Simulation summary

We ran r2SCAN on Y2NiPdGa4 (Amm2, No. 38) and found that its volume is 18 Å³ per atom.